Calculations on MgNiGa4O8 (R3m) with r2SCAN+U yield a bulk modulus B_0 of 194 GPa.